Computed values

Compound  Space group  Functional  Electron-phonon coupling constant λ  Mean free path l$_e$ of conduction electrons at room temperature [nm]
NiGaSn  F-43m  r²SCAN  0.343  14.56
orthorhombic hafnium titanium tungsten nitride (HfTi$_2$WN$_4$)  Pmm2  r²SCAN  0.645  3.152